Task: estimate the r²SCAN result for γ''-NbNi3 (I4/mmm).
Answer: spectral width of the indefinite-permittivity range 0.00 eV and average imaginary part of the interband relative permittivity (800–2500 nm) 24

Q: What does r²SCAN give for BaCu2Al9 (I41/amd, tetragonal)?
A: The spectral width of the indefinite-permittivity range is 0.00 eV and the average imaginary part of the interband relative permittivity (800–2500 nm) is 91.

Task: estimate the r²SCAN result for Sc2HfNi (Cmcm, orthorhombic).
Answer: spectral width of the indefinite-permittivity range 0.00 eV and average imaginary part of the interband relative permittivity (800–2500 nm) 35

Task: estimate the r²SCAN result for Ti2VPt (P42/mmc, tetragonal).
Answer: spectral width of the indefinite-permittivity range 0.00 eV and average imaginary part of the interband relative permittivity (800–2500 nm) 54

Task: estimate the r²SCAN result for Zr4TiBi (C2/c).
Answer: spectral width of the indefinite-permittivity range 0.00 eV and average imaginary part of the interband relative permittivity (800–2500 nm) 46

Task: estimate the r²SCAN result for ScNiRuZn (Pmmm).
Answer: spectral width of the indefinite-permittivity range 0.00 eV and average imaginary part of the interband relative permittivity (800–2500 nm) 27

Q: What does r²SCAN give for CuSn2 (Pnma)?
A: The spectral width of the indefinite-permittivity range is 0.00 eV and the average imaginary part of the interband relative permittivity (800–2500 nm) is 85.

Q: What does r²SCAN give for AgZn5Ga2 (I4/mmm)?
A: The spectral width of the indefinite-permittivity range is 0.00 eV and the average imaginary part of the interband relative permittivity (800–2500 nm) is 46.

Task: estimate the r²SCAN result for SrMgRhZn (R3m, rhombohedral).
Answer: spectral width of the indefinite-permittivity range 0.00 eV and average imaginary part of the interband relative permittivity (800–2500 nm) 30

Task: estimate the r²SCAN result for RbHg2 (Imma, orthorhombic).
Answer: spectral width of the indefinite-permittivity range 0.02 eV and average imaginary part of the interband relative permittivity (800–2500 nm) 10

Q: What does r²SCAN give for Zr6MoAg (I4/mmm)?
A: The spectral width of the indefinite-permittivity range is 0.00 eV and the average imaginary part of the interband relative permittivity (800–2500 nm) is 49.

Task: estimate the r2SCAN+rVV10 result for Rb2Pd2Hg (R-3m).
Answer: spectral width of the indefinite-permittivity range 0.10 eV and average imaginary part of the interband relative permittivity (800–2500 nm) 8.7